Computed values

DFT-PBE run on intermetallic Fe2CoPt in P2/m, monoclinic (remark: another spin order may be lower) finished: net magnetic moment per formula unit = 7.47 μB